Computed values

Gd2S3-type yttrium oxide was studied in DFT-HSE06, where its unit cell volume (20 atoms) equals 254.2 Å³ and its volume per atom equals 12.71 Å³. V5B2Si [I4/mcm] was studied in PET-OMat-S (machine-learned potential), where its unit cell volume equals 359.8 Å³, its number of formula units Z equals 4 and its volume per atom equals 11.24 Å³. hexagonal KCdCO₃H [P6̄m2] was studied in SevenNet-0+D3(BJ) (machine-learned potential), where its cell volume V equals 97.43 Å³ and its number of atoms in the cell equals 7. Within rigid-ion Morse (force field), trigonal Ba₃ZrTi₂O₉ [P3̄m1] is found to have a cell volume V (15 atoms) of 201.3 Å³. Within DFT-r2SCAN, NbFe3Co4 [Im-3m] is found to have a unit-cell volume (Z = 2) of 195.2 Å³ and a volume per atom of 12.20 Å³. Within r²SCAN+rVV10, Ag2Zn2O5 [Pna21] is found to have a cell volume of 413.3 Å³, a number of formula units Z of 4 and a volume per atom of 11.48 Å³. SrMg2Au4Al [R-3m] was studied in DFT-r2SCAN, where its conventional cell volume (hexagonal axes, 24 atoms) equals 496.6 Å³. D024 TiPt₃ was studied in DFT-PBEsol, where its unit-cell volume (Z = 4) equals 237.5 Å³. wurtzite InN [P63mc] was studied in PET-OMAD-S+D3(BJ) (machine-learned potential), where its cell volume (Z = 2) equals 60.92 Å³ and its volume per atom equals 15.23 Å³. Within r²SCAN+rVV10, orthorhombic KNiO₂ [Cmcm] is found to have a volume of the conventional unit cell (16 atoms) of 266.9 Å³. tetragonal La₂MgAg₂ [P4/mbm] was studied in DFT-r2SCAN, where its volume of the unit cell equals 278.2 Å³ and its number of formula units Z equals 2. Within SevenNet-l3i5 (machine-learned potential), MgIn2SiSe6 [R-3] is found to have a unit cell volume (hexagonal axes, Z = 3) of 722.7 Å³. Within DFT-r2SCAN, trigonal Sn₅Ge₆C [P3m1] is found to have a unit cell volume (Z = 1) of 313.4 Å³. tetragonal NbRuZn₂ [P4/mmm] was studied in DFT (LDA), where its cell volume V (Z = 1) equals 56.34 Å³. orthorhombic Ca₂LaGaS₅ [Pnma] was studied in DFT-r2SCAN, where its cell volume V equals 843.8 Å³, its number of atoms in the cell equals 36 and its volume per atom equals 23.44 Å³. orthorhombic Ba₃(O₂)₄ [Pmma] was studied in DFT-r2SCAN, where its conventional cell volume equals 396.7 Å³, its number of atoms in the cell equals 22 and its volume per atom equals 18.03 Å³. monoclinic BeCuGaSe₃ [Cm] was studied in DFT-HSE06, where its unit cell volume equals 244.0 Å³, its number of atoms in the cell equals 12 and its volume per atom equals 20.33 Å³. Within r²SCAN+rVV10, rhombohedral NaMg₂As₂ [R3̄m] is found to have a cell volume (hexagonal axes, 15 atoms) of 345.2 Å³. Within DFT (LDA), Hf4Ir3RhAs4 [P-43m] is found to have a conventional cell volume (Z = 1) of 217.3 Å³. Within MS1, rhombohedral PdPt₂Pb₂ [R3̄m] is found to have a unit cell volume (hexagonal axes, 15 atoms) of 309.4 Å³. cubic NiAl₁₂ [Im3̄] was studied in DFT-r2SCAN, where its volume of the conventional unit cell equals 412.6 Å³ and its number of atoms in the cell equals 26. trigonal HfTiVN₃ [P3m1] was studied in DFT-r2SCAN, where its unit cell volume (6 atoms) equals 59.74 Å³. Within Hartree-Fock, monoclinic Al₄SiGe₃P₄ [Cm] is found to have a cell volume (24 atoms) of 526.8 Å³. Within r²SCAN+rVV10, rhombohedral BaCu [R3̄m] is found to have a unit cell volume (hexagonal axes) of 417.5 Å³ and a number of formula units Z of 6. rhombohedral Al₂B₃P₄As [R3m] was studied in r²SCANh, where its conventional cell volume (hexagonal axes) equals 460.3 Å³ and its number of formula units Z equals 3. Within GAM, tetragonal Sc₃IrRhGe [I4/mmm] (remark: doubtful: it relaxed to a cell whose proportions differ from the given one's by over 8%) is found to have a unit cell volume (Z = 4) of 424.9 Å³. orthorhombic Sc₃InO [Cmcm] was studied in DFT-r2SCAN, where its conventional cell volume equals 375.0 Å³, its number of formula units Z equals 4 and its volume per atom equals 18.75 Å³. Within PET-OMAD-S (machine-learned potential), PtCoO₂ delafossite is found to have a volume of the conventional unit cell (hexagonal axes) of 120.9 Å³, a number of formula units Z of 3 and a volume per atom of 10.07 Å³. Within r²SCAN+SOC, B19 MoIr is found to have a unit cell volume of 58.92 Å³ and a number of atoms in the cell of 4. Within DFT-PBEsol, tetragonal CaPtAuAl₂ [P4/nmm] is found to have a unit cell volume (10 atoms) of 191.5 Å³. monoclinic AgHgBiS₃ [Cc] was studied in DFT (LDA), where its unit-cell volume (24 atoms) equals 525.7 Å³. Within DFT-PBEsol, orthorhombic Rh₃GeBi₂ [Cmc2₁] is found to have a cell volume (24 atoms) of 446.5 Å³.